Task: estimate the MACE-MPA-0 (machine-learned potential) result for LiTlS in P3m1, trigonal.
Answer: lowest optical phonon at the zone centre (negative if imaginary) 98.25 cm⁻¹

Q: What does PET-OMat-S+D3(BJ) (machine-learned potential) give for TeSe3O8 in Ama2, orthorhombic (-2% strain applied along the [010] axis)?
A: The lowest optical phonon at the zone centre (negative if imaginary) is -50.29 cm⁻¹.

Q: What does hybrid DFT (HSE06) give for ZrNbRuC in P63mc, hexagonal?
A: The lowest optical phonon at the zone centre (negative if imaginary) is 45.73 cm⁻¹.

Q: What does DFT (r2SCAN) give for RbTaF6 in Fm-3m, cubic (+3% uniaxial deformation along [111], cell otherwise fixed)?
A: The lowest optical phonon at the zone centre (negative if imaginary) is 28.68 cm⁻¹, the mean electronic relative permittivity is 1.636, the long-wavelength refractive index (mean over directions) is 1.279 and the birefringence (extraordinary less ordinary index) is 0.001.

Task: estimate the DFT (r2SCAN) result for YInSc2Te2 in P4mm, tetragonal (+1.6% isotropic strain within the (001) plane).
Answer: lowest optical phonon at the zone centre (negative if imaginary) 23.19 cm⁻¹

Task: estimate the DFT (r2SCAN) result for ordered Sn0.375Ge0.625 in P-4m2, tetragonal ((110) in-plane biaxial strain of +1.5%, no out-of-plane cell relaxation).
Answer: lowest optical phonon at the zone centre (negative if imaginary) 53.41 cm⁻¹

Q: What does DFT (r2SCAN) give for Li2LaYSe4 in P2/m?
A: The lowest optical phonon at the zone centre (negative if imaginary) is 46.11 cm⁻¹, the mean electronic relative permittivity is 5.992 and the long-wavelength refractive index (mean over directions) is 2.448.

Task: estimate the PET-OMat-S (machine-learned potential) result for SrCaIr4Ge4 in Cmmm (+1.5% biaxial strain in the (001) plane, other dimensions held).
Answer: lowest optical phonon at the zone centre (negative if imaginary) 67.09 cm⁻¹

Q: What does hybrid DFT (HSE06) give for MgAg2Sn in P4/mmm, tetragonal?
A: The lowest optical phonon at the zone centre (negative if imaginary) is 72.11 cm⁻¹.

Task: estimate the DFT (r2SCAN) result for MgPb5SSe5 in P2/m, monoclinic (+1.5% isotropic strain within the (001) plane).
Answer: lowest optical phonon at the zone centre (negative if imaginary) 15.05 cm⁻¹

Task: estimate the MACE-MPA-0 (machine-learned potential) result for HfIn3N4 in Pm-3m, cubic (-0.8% isotropic strain within the (110) plane).
Answer: lowest optical phonon at the zone centre (negative if imaginary) 68.58 cm⁻¹

Q: What does PET-MAD-S 1.6 (machine-learned potential) give for L12 TaCo3 in Pm-3m (+2.4% biaxial strain in the (111) plane, other dimensions held)?
A: The lowest optical phonon at the zone centre (negative if imaginary) is 160.3 cm⁻¹.

Task: estimate the HISS result for RbKH2I4 in I222, orthorhombic.
Answer: lowest optical phonon at the zone centre (negative if imaginary) 24.96 cm⁻¹

Task: estimate the DFT-PBEsol result for VAgAl2 in P4/mmm, tetragonal.
Answer: lowest optical phonon at the zone centre (negative if imaginary) 82.80 cm⁻¹

Task: estimate the hybrid DFT (HSE06) result for Mg3ZnSeTe3 in Cm, monoclinic.
Answer: lowest optical phonon at the zone centre (negative if imaginary) 43.00 cm⁻¹

Task: estimate the PET-OMat-S (machine-learned potential) result for FePd in I41/amd, tetragonal (-0.5% isotropic strain within the (001) plane).
Answer: lowest optical phonon at the zone centre (negative if imaginary) 151.1 cm⁻¹